DFT results

At the r2SCAN+rVV10 level, Ba6Pd2I3Br in C2/m shows an atomisation energy per atom of 3.66 eV/atom, a ρ<sub>calc</sub> of 5.16 g/cc and a formation energy with SOC of -1.316 eV/atom.